triclinic AlAgCOCl4 in No. 2 / MACE-MPA-0+D3(BJ) (machine-learned potential) / cell volume (16 atoms): 405.0 Å³
tetragonal Al2CaTe4 in No. 125 / DFT (PBEsol) / cell volume (14 atoms): 422.9 Å³
BaSrTe2 in R3m / DFT (r2SCAN) / volume of the conventional unit cell (hexagonal axes): 490.9 Å³ / number of formula units Z: 3
ZrVGa in I4/mmm / DFT (PBEsol) / volume of the unit cell (12 atoms): 200.8 Å³
ThVN3 in R3c / DFT (r2SCAN) / unit-cell volume (hexagonal axes): 357.0 Å³ / number of atoms in the cell: 30 / volume per atom: 11.90 Å³
tetragonal Pb4SeSTe2 in No. 123 / GFN1-xTB (tight binding) / volume of the conventional unit cell: 221.3 Å³ / number of formula units Z: 1
monoclinic barium metatitanate (BaTiO3) in No. 11 / DFT (r2SCAN) / unit cell volume (10 atoms): 192.5 Å³
tetragonal silicon(IV) oxide (SiO2) in No. 140 / PBE+D3(BJ) / volume of the unit cell: 153.7 Å³ / number of formula units Z: 4
trigonal ZnAu3Sc2 in No. 164 / HISS+SOC / volume of the conventional unit cell (6 atoms): 108.9 Å³ / volume per atom: 18.15 Å³
La2FeO4 in I4/mmm / PET-OMat-S (machine-learned potential) / conventional cell volume: 195.0 Å³ / number of formula units Z: 2
orthorhombic CoWGe in No. 62 / DFT (r2SCAN) / conventional cell volume (12 atoms): 158.6 Å³
orthorhombic bismuth oxyselenide (Bi2O2Se) in No. 62 / r2SCAN+rVV10 / unit-cell volume (20 atoms): 396.2 Å³
monoclinic Y3LiNa2S6 in No. 12 / DFT (PBEsol) / unit-cell volume (Z = 2): 512.0 Å³
hexagonal beryllium (Be) in No. 194 / DFT-LDA / cell volume V: 15.27 Å³ / number of atoms in the cell: 2
cubic SnFeW in No. 216 / r2SCAN+rVV10 / unit-cell volume (Z = 4): 197.9 Å³
trigonal AgPtBa6 in No. 163 / DFT (r2SCAN) / unit cell volume (16 atoms): 849.8 Å³
tetragonal AlAg2Ti in No. 123 / hybrid DFT (HSE06) / cell volume (Z = 1): 67.24 Å³
tetragonal Ga5FeLu in No. 123 / DFT (PBEsol) / unit cell volume (7 atoms): 113.4 Å³ / volume per atom: 16.20 Å³
rhombohedral TlAgGe2O6 in No. 148 / SevenNet-0 (machine-learned potential) / unit-cell volume (hexagonal axes): 444.1 Å³ / number of atoms in the cell: 30
monoclinic Zn5Ag2Mg5 in No. 6 / DFT (PBEsol) / conventional cell volume (12 atoms): 211.4 Å³ / volume per atom: 17.61 Å³
monoclinic Al2GaInP4 in No. 8 / GFN1-xTB (tight binding) / unit cell volume (16 atoms): 363.5 Å³ / volume per atom: 22.72 Å³
LaCrSb3 in Pbcm / DFT (PBE) / conventional cell volume: 518.9 Å³ / number of formula units Z: 4 / volume per atom: 25.94 Å³
monoclinic GaIn3As2Sb2 in No. 12 / DFT (r2SCAN) / cell volume V: 392.0 Å³ / number of atoms in the cell: 16 / volume per atom: 24.50 Å³
monoclinic lutetium scandium oxide (LuScO3) in No. 11 / DFT (r2SCAN) / unit cell volume: 119.9 Å³ / number of formula units Z: 2
monoclinic Mn3La2Sb3O14 in No. 12 / r2SCAN+U / unit-cell volume (Z = 2): 558.8 Å³ / volume per atom: 12.70 Å³
triclinic C12H9BrClN3O4 in No. 2 / r2SCAN+rVV10 / volume of the unit cell: 663.6 Å³ / number of formula units Z: 2
triclinic Cs3P2Br4Cl5 in No. 1 / DFT (r2SCAN) / volume of the unit cell (14 atoms): 452.3 Å³ / volume per atom: 32.30 Å³
tetragonal InMgAg4La2 in No. 123 / PET-MAD-S 1.6 (machine-learned potential) / volume of the conventional unit cell: 187.7 Å³ / number of formula units Z: 1
rhombohedral Al3GaZn2O8 in No. 166 / MACE-MPA-0 (machine-learned potential) / unit cell volume (hexagonal axes, 42 atoms): 421.4 Å³
cubic Cu3AsS4 in No. 215 / DFT (r2SCAN) / volume of the unit cell (8 atoms): 145.4 Å³ / volume per atom: 18.17 Å³
Mn4Cu2Ga2N in I4/mmm / DFT (r2SCAN) / cell volume V (18 atoms): 231.8 Å³
K5AuPBi in P63mc / DFT-LDA / unit-cell volume (Z = 2): 541.1 Å³